Calculated properties

At the r2SCAN meta-GGA level, AcIr₂P in P6₂22, no. 180 shows a total magnetic moment per formula unit of 0.00 μ_B.
According to r2SCAN meta-GGA, Mg₃CrO₄F in I4/mcm, no. 140 has a net moment of 0.00 μB/formula unit.
According to r2SCAN meta-GGA, Hf₂Ta₄W₇ in R3̄m, no. 166 has a total magnetic moment of 0.00 μB/formula unit.
At the DFT (PBEsol) level, Sc₃MgAl in Cmcm, no. 63 shows a net magnetic moment of 0.00 μB per formula unit.